## C2Nb2Zr (No. 15)
PBEsol results
ΔHf: -0.66 eV per atom

## BN (F-43m)
HSE06+D3 results
calculated band gap: 5.83 eV
expt.: band gap 6.2 eV (cubic, indirect)

## B4Mg3O16V5 (No. 1)
r2SCAN+U results
elastic modulus c45: -0.5 GPa
elastic modulus c46: 0.3 GPa
elastic modulus c56: 0.2 GPa

## Ge2Sc2Te5 (No. 12)
r2SCAN+rVV10 results
ΔHf: -0.78 eV per atom

## Ga4SeTe3 (No. 156)
rVV10 results
remark: without LO-TO splitting
highest-frequency Γ mode without LO–TO splitting: 270 cm-1

## AsBeLi (No. 129)
r2SCAN + spin-orbit coupling results
undoped thermopower S at 900 K with relaxation time inversely proportional to the DOS: -414 uV/K

## BaGeIr (No. 198)
PBEsol results
remark: without LO-TO splitting
highest-frequency Γ mode without LO–TO splitting: 243 cm-1

## Br6Na2SnTl (No. 146)
r2SCAN+rVV10 shifted to the HSE06 gap results
refractive index in the long-wavelength limit: 2.35
ε_inf: 5.51
real refractive index (589 nm): 1.84
Δn(λ → ∞): 0.112
birefringence at a wavelength of 589 nm: 0.022
direct optical absorption onset E_onset at 1 μm⁻¹: 0.77 eV

## AsP3Te6 (No. 6)
r2SCAN+D3(BJ) results
remark: doubtful: the cells may differ in a second way, such as a distortion that only some of them made, so their differences needn't come from the stated change
avg. NN distance rNN: 2.595 Å
As–neighbour distance averaged over the 6 closest atoms: 2.901 Å
P–neighbour distance averaged over the 6 closest atoms: 2.874 Å

## C11H15CrN2O10 (No. 15)
r2SCAN+rVV10 results
n(N 2p) per atom summed over filled states: 3.2
VBM-referenced center of mass of the occupied N 2p partial DOS: -5.68 eV
n(H 1s) per atom summed over filled states: 0.6
VBM-referenced center of mass of the occupied H 1s partial DOS: -6.36 eV
n(Cr 3d) per atom summed over filled states: 4.1
VBM-referenced center of mass of the occupied Cr 3d partial DOS: -2.18 eV

## H4MnN2O4S (No. 56)
r²SCAN results
largest phonon frequency in the Brillouin zone: 3504 cm-1
highest zone-centre LO frequency: 3504 cm-1
phonon band centre: 941 cm-1
TD derived from the average phonon frequency: 1805 K
widest gap in the phonon density of states: 1724 cm-1
zero-point energy (ZPE): 175.0 meV atom⁻¹

## CaO4Zn3 (No. 38), electrons in the conduction band
r2SCAN + spin-orbit coupling results
highest power factor normalised by the relaxation time at 300 K: 2.1 ×10¹⁰ W/(m K² s)
highest power factor normalised by the relaxation time at 600 K: 5.7 ×10¹⁰ W/(m K² s)
highest power factor normalised by the relaxation time at 900 K: 10 ×10¹⁰ W/(m K² s)